| Crystal | Symmetry | Theory | Result |
|---|---|---|---|
| MgPb4S5 | Immm, #71 | GGA-PBEsol | unit cell volume (Z = 2) 483.6 Å³ |
| Ga2Ir2Pr | P4/nmm, #129 | r²SCAN | unit cell volume 186.6 Å³; number of atoms in the cell 10 |
| Ti2Sn3S5Se5 | P3m1 | PBE+D3(BJ) | unit cell volume 335.9 Å³; number of formula units Z 1 |
| AlF6Pt | C2/m, #12 | rVV10 | unit cell volume (Z = 2) 202.1 Å³ |